First-principles data

[r2SCAN] Ag4Sn in C2/m, +3.6% biaxial strain in the (100) plane, other dimensions held: average nearest-neighbor distance ⟨dNN⟩ = 2.938 Å, distance from silver to the closest atom in its first coordination shell = 2.930 Å, first-shell Ag bond distance (max.) = 3.092 Å
[r2SCAN] Ba₂PdLi in R3m, no. 160, same cell size and shape as Ba₂NiLi: average nearest-neighbor distance ⟨dNN⟩ = 3.008 Å, mean distance d_avg of the 3 nearest atoms from the Pd site = 2.619 Å
[PBEsol] Sr₄Sc₄In₃Ga in I4mm, no. 107, +2% uniaxial deformation along [110], cell otherwise fixed: average nearest-neighbor distance ⟨dNN⟩ = 3.029 Å, distance from indium to the closest atom in its first coordination shell = 2.936 Å, first-shell In bond distance (max.) = 3.664 Å
[r2SCAN] Sc₅In₂Al (100) surface in I4/mmm, no. 139, 8.9 Å thin film: average nearest-neighbor distance ⟨dNN⟩ = 3.015 Å, distance between the top and bottom atomic planes of the slab = 6.864 Å, smallest interatomic separation = 2.937 Å
[r2SCAN] MnBi₂O₆ in P3̄1m, no. 162 (remark: doubtful: the cell's symmetry or starting geometry may have kept it from a lower structure): average nearest-neighbor distance ⟨dNN⟩ = 2.015 Å, mean distance d_avg of the 6 nearest atoms from the Mn site = 1.952 Å
[HSE06] Ag2ZnSnS3Te in Cm, +3% shear strain between [100] and [010]: average nearest-neighbor distance ⟨dNN⟩ = 2.461 Å, distance from silver to the closest atom in its first coordination shell = 2.546 Å, first-shell Ag bond distance (max.) = 2.792 Å
[HSE06+D3] 2H-tungsten diselenide, +1.5% shear, axes [112̄0] and [0001]: average nearest-neighbor distance ⟨dNN⟩ = 2.514 Å, distance from tungsten to the closest atom in its first coordination shell = 2.514 Å, first-shell W bond distance (max.) = 2.515 Å
[HSE06] α-PbO2-type germanium oxide, +5.4% shear, axes [001] and [010]: average nearest-neighbor distance ⟨dNN⟩ = 1.851 Å, distance from germanium to the closest atom in its first coordination shell = 1.837 Å, first-shell Ge bond distance (max.) = 1.980 Å